First-principles data

Compound  Space group  Functional  Remark  Result
trigonal Fe₃Co₄Ge₂  P3̄m1, No. 164  HSE06  doubtful  volume of the unit cell (Z = 1) 108.4 Å³
rhombohedral Cd₂Zn₃S₂Te₃  R3m, No. 160  r2SCAN+D4  -  unit cell volume (hexagonal axes) 807.7 Å³; number of formula units Z 3
rhombohedral Sn₂Si₃Ge₅  R3m, No. 160  SevenNet-l3i5 (machine-learned potential)  -  volume of the unit cell (hexagonal axes) 742.5 Å³; number of formula units Z 3; volume per atom 24.75 Å³
tetragonal RbNaCdTe₂  I4̄m2, No. 119  WC  -  cell volume 339.0 Å³; number of formula units Z 2
trigonal Mo₂Ta₂TiSe₁₀  P3m1, No. 156  rev-vdW-DF2  -  cell volume (15 atoms) 315.5 Å³; volume per atom 21.03 Å³
trigonal In₃PAsSb  P3m1, No. 156  PET-OMAD-S+D3(BJ) (machine-learned potential)  -  unit-cell volume 679.5 Å³; number of atoms in the cell 24
cubic VMnCo₂  Fm3̄m, No. 225  r2SCAN  -  unit cell volume (16 atoms) 189.9 Å³; volume per atom 11.87 Å³
BiGeTe3  P-31m  r2SCAN  -  unit cell volume (Z = 2) 359.1 Å³
triclinic AuPSeS  P1, No. 1  rVV10  -  unit-cell volume 194.0 Å³; number of atoms in the cell 8
orthorhombic Rb(HF)(H₂PO₄)  Pna2₁, No. 33  r2SCAN  -  volume of the unit cell (40 atoms) 499.6 Å³
defect chalcopyrite cadmium aluminum selenide  I4̄, No. 82  LAK  -  volume of the unit cell (Z = 2) 378.8 Å³
trigonal LiNi₆Ag₂F₁₈  P321, No. 150  PBE+U  -  unit-cell volume 319.7 Å³; number of formula units Z 1
tetragonal Pb₂STe  P4/mmm, No. 123  LDA  -  volume of the unit cell 117.8 Å³; number of formula units Z 1; volume per atom 29.45 Å³
tetragonal zirconium disilicide  I4/mmm, No. 139  PBEsol  -  conventional cell volume (Z = 2) 96.36 Å³
trigonal SnSi₅  P3m1, No. 156  PBE  -  volume of the unit cell 136.7 Å³; number of atoms in the cell 6
Ag3AsSe3  C2/c  r2SCAN  -  unit cell volume (Z = 8) 1354 Å³
K2HgCl2F2  I4/mmm  rev-vdW-DF2  -  volume of the conventional unit cell (14 atoms) 329.3 Å³
trigonal Co₂AlGe₂  P3̄m1, No. 164  PET-OMat-S (machine-learned potential)  -  cell volume V 68.44 Å³; number of atoms in the cell 5; volume per atom 13.69 Å³
monoclinic LuNbS₄  P2/c, No. 13  r2SCAN  -  volume of the unit cell 253.8 Å³; number of atoms in the cell 12; volume per atom 21.15 Å³
hexagonal hafnium disilicide  P6₂22, No. 180  r2SCAN  -  conventional cell volume (Z = 3) 144.2 Å³
Ti2TaNbNi4Al8  Fmm2  RPBE  -  unit-cell volume 957.0 Å³; number of formula units Z 4
Sc6HfZrO12  Pm  MACE-MPA-0 (machine-learned potential)  -  volume of the unit cell 224.4 Å³; number of atoms in the cell 20
orthorhombic MnNiF₄  Cmmm, No. 65  PBEsol  -  volume of the unit cell (12 atoms) 141.1 Å³
orthorhombic RuIr₂NbO₈  Cmmm, No. 65  PBE  -  unit cell volume 268.0 Å³; number of atoms in the cell 24